First-principles data

monoclinic In4AuPd2 (space group C2/m, #12) by HSE06 → calculated band gap 0.0 eV
Co3Si (space group Cmcm) by r2SCAN → cell volume per atom 10 Å3/atom